Simulation summary

Cs2Tm2HfS6 (C2/m)
functional: r2SCAN+rVV10
mean electron mass: 0.63 m_e

PuNa2O2Cl4 (#12)
functional: DFT-r2SCAN
mean electron mass: 10.00 m_e

elpasolite ScNaCs2Cl6, (001) biaxial strain, ε = +1%
functional: rSCAN
remark: doubtful: the result may have an error that comes from the set-up or the analysis
mean electron mass: 3.13 m_e

BiCrPoO6 (P-31c)
functional: DFT-r2SCAN
mean electron mass: 1.70 m_e

K2NaCoH6 (Fm-3m)
functional: DFT-r2SCAN
mean electron mass: 0.73 m_e

Si2NCl5 (#14)
functional: r2SCAN+rVV10
mean electron mass: 0.67 m_e

NaKPH (#156)
functional: DFT-r2SCAN
mean electron mass: 0.31 m_e

AlLiC4N4 (#215)
functional: WC
mean electron mass: 2.32 m_e

PrSbO4 (#14)
functional: DFT-r2SCAN
mean electron mass: 0.49 m_e

Th2S5 (#60)
functional: DFT-r2SCAN
mean electron mass: 0.63 m_e

SnMn2Tl3Cl9 (#164)
functional: r2SCAN+U+rVV10
mean electron mass: 0.57 m_e

cubic perovskite NpBaO3
functional: DFT-r2SCAN
mean electron mass: 1.60 m_e

ternary skutterudite Rh2Ge3S3
functional: DFT-r2SCAN
mean electron mass: 1.40 m_e

Sr2CN2Cl2 (#164)
functional: optB86b-vdW
mean electron mass: 0.77 m_e

CmHCl2 (#160)
functional: r2SCAN+rVV10
mean electron mass: 12.00 m_e

InFr2Br5 (#107)
functional: r2SCAN+rVV10
mean electron mass: 0.51 m_e